Calculated properties

Within rev-vdW-DF2, PdLi2I6 (P-31m) is found to have a cell volume (Z = 1) of 299.2 Å³. ZrScSi4 (F-43m) was studied in DFT-r2SCAN, where its cell volume equals 365.9 Å³ and its number of atoms in the cell equals 24.